orthorhombic CrAg<sub>3</sub>Cs<sub>2</sub>O<sub>4</sub> in Ibam
functional: PBE+U
remark: another spin order may be lower
total magnetization per formula unit: 1.96 μB

orthorhombic Os<sub>3</sub>Ti<sub>2</sub>Si in Immm
functional: r2SCAN meta-GGA
net magnetic moment: 0.00 μB per formula unit

monoclinic Pd<sub>4</sub>Ni<sub>3</sub>Fe<sub>2</sub> in C2/m
functional: r2SCAN meta-GGA
total spin moment: 10.10 μB per formula unit

monoclinic Ni<sub>3</sub>Na<sub>2</sub>O<sub>6</sub> in C2/m
functional: r2SCAN+U
total magnetization: 0.00 μB per formula unit

tetragonal CdMgLi in I4mm
functional: r2SCAN meta-GGA
magnetic moment: 0.00 μB/formula unit

triclinic WTiCa<sub>2</sub>O<sub>6</sub> in P-1
functional: r2SCAN+U
total magnetic moment per formula unit: 0.00 μB

Mn3SiO8 in C2/m
functional: r2SCAN meta-GGA
total spin moment: 0.00 μB/formula unit

rhombohedral K<sub>4</sub>Sb<sub>3</sub>AsO<sub>12</sub> in R-3m
functional: r2SCAN meta-GGA
total spin moment: 0.00 μB/formula unit

monoclinic MgLaSrSbO<sub>6</sub> in P2<sub>1</sub>
functional: r2SCAN meta-GGA
magnetic moment: 0.00 μB/formula unit

orthorhombic BaLi<sub>2</sub>Si in Pmmn
functional: r2SCAN meta-GGA
magnetic moment: 0.00 μB per formula unit

triclinic ZnCu<sub>16</sub>Sr<sub>7</sub>O<sub>24</sub> in P1
functional: r2SCAN meta-GGA
magnetic moment: 0.00 μB/formula unit

trigonal SrBa<sub>2</sub>F<sub>6</sub> in P-3m1
functional: r2SCAN meta-GGA
net moment: 0.00 μB/formula unit

orthorhombic Hf<sub>15</sub>AlN<sub>8</sub> in Imm2
functional: r2SCAN meta-GGA
total spin moment per formula unit: 0.00 μB

orthorhombic Zn<sub>2</sub>Ir<sub>2</sub>Sb in Pcca
functional: r2SCAN meta-GGA
magnetic moment per formula unit: 0.00 μB

monoclinic Ge<sub>2</sub>S<sub>4</sub>F in P2<sub>1</sub>/c
functional: r2SCAN+rVV10
magnetic moment: 0.00 μB per formula unit

hexagonal NbMnS<sub>4</sub> in P-6m2
functional: DFT-LDA
remark: not the ground state
magnetic moment per formula unit: 0.97 μB

rhombohedral Hf<sub>4</sub>Zn<sub>3</sub>O<sub>9</sub>F<sub>4</sub> in R3
functional: HSE06 hybrid DFT
net magnetic moment: 0.00 μB per formula unit

cubic Au<sub>2</sub>YLu in Fm-3m
functional: r2SCAN meta-GGA
total spin moment per formula unit: 0.00 μB

monoclinic V<sub>3</sub>BC<sub>2</sub> in C2
functional: r2SCAN meta-GGA
magnetic moment per formula unit: 0.00 μB

rutile-type ruthenium(IV) oxide
functional: vdW-DF-cx
total magnetization per formula unit: 0.00 μB

tetragonal ThBiO<sub>3</sub>F in P4/nmm
functional: r2SCAN meta-GGA
total magnetization: 0.00 μB per formula unit

hexagonal Pb<sub>3</sub>MnLa<sub>5</sub> in P6<sub>3</sub>/mcm
functional: GGA-PBE
remark: another spin order may be lower
net magnetic moment: 2.45 μB per formula unit

cubic FeHf<sub>3</sub> in Pm-3n
functional: r2SCAN meta-GGA
remark: not the ground state
magnetic moment: 0.97 μB per formula unit

triclinic In<sub>4</sub>CuSbF<sub>20</sub> in P-1
functional: HSE06+D3
remark: the magnetic order is undecided
total magnetization: 2.00 μB per formula unit

Mn2Fe3Ge3 in R-3m
functional: TM
remark: doubtful; another spin order may be lower
total magnetic moment per formula unit: 2.00 μB

tetragonal InCd in I4<sub>1</sub>/a
functional: r2SCAN meta-GGA
magnetic moment: 0.00 μB per formula unit

tetragonal Ni<sub>3</sub>Pt<sub>4</sub>Pd in P4mm
functional: r2SCAN meta-GGA
remark: another spin order may be lower
total spin moment: 4.19 μB per formula unit

Li3Zn3Ge6O16 in P21
functional: r2SCAN meta-GGA
total magnetic moment: 0.00 μB per formula unit

monoclinic Al<sub>8</sub>Pd<sub>2</sub>Ce in C2/m
functional: r2SCAN meta-GGA
net magnetic moment: 0.00 μB per formula unit

tetragonal GaInPt<sub>2</sub>Ta<sub>2</sub> in P-4m2
functional: r2SCAN meta-GGA
net magnetic moment: 0.00 μB per formula unit

orthorhombic beryllium sulfide (BeS) in Cmc2<sub>1</sub>
functional: HSE06 hybrid DFT
total spin moment: 0.00 μB/formula unit

SrSn2 in Imma
functional: r2SCAN meta-GGA
total spin moment: 0.00 μB per formula unit